The (100) surface of CsCl-type YbTl (outermost layer half a plane of Tl, subsurface Yb) was studied in DFT-r2SCAN, where its isotropic surface stress f (tensile positive) equals 0.4 N/m. The (010) surface of orthorhombic NiSnTe (Pmn21, #31) (outermost layer Te, subsurface Ni) was studied in DFT-r2SCAN, where its isotropic surface stress f (tensile positive) equals 1.2 N/m. Within DFT-r2SCAN, the (101) surface of tetragonal Pt3Ge (I4/mcm, #140) (outermost layer Pt, subsurface PtGe) is found to have an isotropic surface stress f (tensile positive) of 4.8 N/m. Within DFT-r2SCAN, the (103) surface of tetragonal Rh2IrGa3 (P4/mmm, #123) (outermost layer Rh2IrGa3, subsurface Rh2IrGa3) is found to have an isotropic surface stress f (tensile positive) of 5.0 N/m. The (100) surface of orthorhombic NdPt (Pnma, #62) (outermost layer Nd, subsurface Pt) was studied in DFT-r2SCAN, where its isotropic surface stress f (tensile positive) equals 1.6 N/m. Within DFT-r2SCAN, the (100) surface of tetragonal SrCu3O4 (P4/mmm, #123) (outermost layer half a plane of SrCu, subsurface 2 O) is found to have an isotropic surface stress f (tensile positive) of 2.4 N/m. The (010) surface of monoclinic Ca6Ag3Ge5 (Cm, #8) (outermost layer Ca6Ag3Ge5, subsurface Ca6Ag3Ge5) was studied in DFT-r2SCAN, where its isotropic surface stress f (tensile positive) equals 0.3 N/m. Within DFT-r2SCAN, the (001) surface of monoclinic CeCoGa (C2/m, #12) (outermost layer Ce, subsurface CoGa) is found to have an isotropic surface stress f (tensile positive) of 1.9 N/m. The (001) surface of tetragonal BaCr2As2 (I4/mmm, #139) (outermost layer half a plane of Ba, subsurface As) was studied in DFT-r2SCAN, where its isotropic surface stress f (tensile positive) equals 0.5 N/m. The (010) surface of orthorhombic Co2AlB2 (Cmmm, #65) (outermost layer half a plane of Al, subsurface Co) was studied in DFT-r2SCAN, where its isotropic surface stress f (tensile positive) equals 1.6 N/m. Within DFT-r2SCAN, the (100) surface of tetragonal Y2RuPt (P4/mmm, #123) (outermost layer half a plane of RuPt, subsurface 2 Y) is found to have an isotropic surface stress f (tensile positive) of 0.6 N/m. The (21-34) surface of rhombohedral La6SbO12 (R-3, #148) (outermost layer 2 O, subsurface La6SbO8) was studied in DFT-r2SCAN, where its isotropic surface stress f (tensile positive) equals 0.6 N/m.